Calculated properties

C26H24CoN2O12 (P-1) by r2SCAN+rVV10 => compression modulus 22 GPa
WSe2(0001) covered by Mg2GeO4(111) by r2SCAN+rVV10 => separation work 0.48 J/m2, d_min (film–substrate) 2.97 Å, interface dipole (ID) 0.51 eV
PdAgZn (I4mm) by GGA-PBEsol => lowest optical phonon frequency at Γ (imaginary shown as negative) 116.0 cm⁻¹
CaMgGe2O6 (C2/c) by r²SCAN => unsigned quadrupole coupling constant (QCC) of Mg 15.6 MHz, frequency of the uppermost Mg NQR line 4.69 MHz, electric field gradient V_zz at Ge -11.2 ×10²¹ V/m², Ge-site field-gradient asymmetry parameter 0.51, unsigned quadrupole coupling constant (QCC) of Ge 53.2 MHz, frequency of the uppermost Ge NQR line 8.67 MHz
MgZn3O4 (Pmn2_1), temperature: 300, mass of: Mg, mass: 10.7 by Boltzmann equation in r2SCAN, with Mg's mass set to 10.7 => relative coherence contribution to the lattice thermal conductivity at 300 K (BTE, r2SCAN, one element's mass changed) 0.97 %, four-phonon contribution to the total scattering rate of heat-carrying phonons at 300 K with one element's mass modified (BTE, r2SCAN) 7.5 %, phonon mean free path at 50% cumulative lattice thermal conductivity at 300 K (BTE, r2SCAN, one element's mass changed) 179.0 nm, a-axis lattice thermal conductivity κ_lat at 300 K with mass substitution on one element (r2SCAN, phonon BTE) 24.33 W/m·K, b-direction κ_ph at 300 K from the Peierls–Boltzmann equation at the r²SCAN level, with one element assigned a different atomic mass 23.22 W/m·K, κ_L along c at 300 K (r2SCAN BTE, mass of one atomic species changed) 27.91 W/m·K
YRhO3 (Pnma) by r²SCAN => cell volume per atom 11.4 Å³ per atom
Na4Lu(CO3)3F (Cc) by r2SCAN shifted to the HSE06 gap => photon energy hν at the 1 per micron onset of direct absorption 6.98 eV, calculated absorption onset energy minus bandgap 0.38 eV, photon energy hν at the 10 per micron onset of direct absorption 8.31 eV, 589 nm absorption coefficient due to k-conserving transitions 0.00 per μm, ideal solar cell efficiency η (thickness L = 0.5 μm, direct absorption) 0.0 %
Cs2AgU3Se8 (Cm) by r2SCAN+rVV10 => plasma frequency 0.56 eV, r.m.s. Fermi speed 1.94 ×10⁵ m/s, ħω_p,min 0.01 eV, plasma frequency along the direction where it is highest 0.97 eV
Cs3CoI5 (Pnma) by r2SCAN+U+rVV10 => splitting between the top valence band and the next same-spin band 0.00 eV
Sc4P3S (Cmmm), under biaxial strain of -1.6% in the (100) plane by vdW-DF-C09 => D(E) averaged from about 0.2 eV below to about 0.2 eV above E_F 0.207 states/eV per atom, strain energy per atom 6.561 meV atom⁻¹, average in-plane stress (σ_xx + σ_yy)/2 (tensile > 0) -3.764 GPa
TaOI2 (C2/m) by r2SCAN+rVV10 => elastic stiffness constant C11 29.5 GPa, elastic stiffness constant C12 5.4 GPa, elastic stiffness constant C13 19.3 GPa, elastic stiffness constant C22 362 GPa, elastic stiffness constant C23 5.1 GPa, elastic stiffness constant C33 103 GPa
B2 NiMn, -0.8% [110] uniaxial strain by PBEsol+DMFT => max. long-lived d moment (PM state) 3.630 μB, maximum instantaneous local moment of a d shell 3.763 μB
KAlSb4 (Pnma) by r2SCAN+rVV10 => average QTAIM atomic volume of K 22.8 Å³, average QTAIM atomic volume of Al 10.2 Å³, average QTAIM atomic volume of Sb 41.0 Å³
YZr2Fe (Immm) by r²SCAN => cell volume per atom 21.8 Å³ per atom
CaTe (P6_3/mmc) by HSE => lowest optical phonon frequency at Γ (imaginary shown as negative) 83.79 cm⁻¹
AgCuHgSnSe4 (I-4) by r2SCAN+rVV10 => elastic stiffness constant C16 0.0 GPa
Sr2CuO2I (R-3m) by r²SCAN => electric field gradient V_zz at I 15.2 ×10²¹ V/m², I-site field-gradient asymmetry parameter 0.00, unsigned quadrupole coupling constant (QCC) of I 252 MHz, frequency of the uppermost I NQR line 75.7 MHz
scacchite (MnCl2) (R-3m) by BEEF-vdW, with its ensemble's spread => formation energy per atom -1.35 eV per atom [experiment: formation enthalpy = -481 kJ/mol (trigonal, 298 K)]
Ba3Gd4O9 (R32) by HSE => calculated minimum vertical gap between the valence and conduction bands 4.60 eV
Tl2InTiCl6 (R-3), S atom occupying a Cl lattice site (S_Cl), 1/18 substitution by PBEsol+DMFT => max. long-lived d moment (PM state) 0.998 μB, maximum instantaneous local moment of a d shell 1.408 μB
BaMg2Zn2 (Cmmm) by HSE => formation energy per atom -0.05 eV per atom
La2VN2 (C2/m) by r²SCAN => plasma frequency 2.32 eV, r.m.s. Fermi speed 2.61 ×10⁵ m/s, figure of merit ρ_0λ 26.0 ×10⁻¹⁶ Ω m², ħω_p,min 1.86 eV, plasma frequency along the direction where it is highest 2.77 eV, ρλ along the most favorable axis 19.7 ×10⁻¹⁶ Ω m²
Y3ScO6 (Ia-3), N on O's site, in the growth that favours it most by r2SCAN with HSE06 band edges (remark: further charges may be stable) => formation energy for E_F in the middle of the band gap 2.00 eV
C11H8AgN3O3S (P-1) by HSE => calculated minimum vertical gap between the valence and conduction bands 3.80 eV, calculated electronic band gap E_g with SOC included 3.78 eV